Crystal; Symmetry; Method; Result
Ag2HgSnS4; P-42c, tetragonal; r2SCAN+rVV10; volume of the unit cell (16 atoms) 389.4 Å³
Ge2Sn3; R3m; PET-OMAD-S (machine-learned potential); "unit cell volume (hexagonal axes) 893.3 Å³; number of formula units Z 6"
Al2O3; P63/mmc, hexagonal; SCAN+rVV10; "unit cell volume (10 atoms) 89.51 Å³; volume per atom 8.951 Å³"
Li2MgN2H2; Pbcn, orthorhombic; r2SCAN; "volume of the conventional unit cell 251.4 Å³; number of atoms in the cell 28"
MgS2; Pa-3, cubic; HSE06; unit cell volume (Z = 4) 227.0 Å³
LaFeCN; P4/nmm; PET-OMat-S (machine-learned potential); "volume of the unit cell (8 atoms) 97.86 Å³; volume per atom 12.23 Å³"
Mg2La2Ag2Si3Ge; C2; HISS+SOC; "unit cell volume 411.6 Å³; number of formula units Z 2"
CsCl2; C2/m, monoclinic; r2SCAN; "cell volume 473.5 Å³; number of atoms in the cell 12"
C14H24Ge2; C2/m, monoclinic; LDA; "cell volume 719.7 Å³; number of formula units Z 2"
CsNaPdSb2; Cmcm; r2SCAN+rVV10; "volume of the unit cell 627.4 Å³; number of formula units Z 4"
Ga3In3As4Sb2; P3m1, trigonal; PET-OMAD-S (machine-learned potential); volume of the conventional unit cell (Z = 1) 329.4 Å³
Ti2CSi; R-3m, rhombohedral; r2SCAN; "volume of the unit cell (hexagonal axes, Z = 3) 156.3 Å³; volume per atom 13.02 Å³"
BaPdSn2; Cmcm, orthorhombic; PET-OMat-S (machine-learned potential); cell volume (16 atoms) 460.9 Å³
Sr4Ir2Pt2CN3; Fmmm; r2SCAN; "conventional cell volume 909.6 Å³; number of formula units Z 4"
HfTiV2O8; P2, monoclinic; CHGNet 0.3.0 (machine-learned potential); "unit cell volume 147.2 Å³; number of formula units Z 1; volume per atom 12.27 Å³"
TiPd3; I4/mmm; PBEsol; "cell volume V 116.3 Å³; number of atoms in the cell 8"
Tl2SrO2; R-3m, rhombohedral; rev-vdW-DF2; unit cell volume (hexagonal axes, Z = 3) 315.6 Å³
orthorhombic RbH2PO4; Fdd2; r2SCAN; "conventional cell volume 851.1 Å³; number of atoms in the cell 64"
RuO4; C2/c, monoclinic; r2SCAN+rVV10; unit-cell volume (Z = 4) 287.4 Å³
3R-AgRhO2; -; r2SCAN; "conventional cell volume (hexagonal axes) 153.0 Å³; number of formula units Z 3"
Cs3(N3)Se; P-421m, tetragonal; r2SCAN; unit cell volume (Z = 2) 481.9 Å³
CuScTe2; C2/m, monoclinic; r2SCAN+rVV10; cell volume (Z = 4) 400.0 Å³
CdHgZn2S4; Pm; HSE06; "volume of the conventional unit cell 181.1 Å³; number of atoms in the cell 8; volume per atom 22.63 Å³"
Sb2Te3; R-3c, rhombohedral; MACE-MPA-0 (machine-learned potential); unit-cell volume (hexagonal axes, 30 atoms) 1073 Å³
RbGaP; C2/m, monoclinic; r2SCAN; "unit cell volume (Z = 4) 306.7 Å³; volume per atom 25.56 Å³"
InAlO3; Cmc21; rev-vdW-DF2; "cell volume 248.3 Å³; number of atoms in the cell 20; volume per atom 12.42 Å³"
Ga2Se2S; Cm; r2SCAN+D3(BJ)-ATM; "volume of the unit cell 447.0 Å³; number of formula units Z 4"
ScFeCo2C; P4/mmm; PBEsol; "volume of the conventional unit cell 53.50 Å³; number of atoms in the cell 5"
MgCd2S2Te; P3m1; mBEEF; "conventional cell volume 166.7 Å³; number of formula units Z 1; volume per atom 27.79 Å³"
Y2Sc2O; P4/mmm, tetragonal; PBEsol; unit cell volume (5 atoms) 104.0 Å³
SnCdSe2; R3m, rhombohedral; BEEF-vdW; cell volume V (hexagonal axes, Z = 3) 409.7 Å³
ScZrN2; R-3m, rhombohedral; r2SCAN; unit cell volume (hexagonal axes, 12 atoms) 140.5 Å³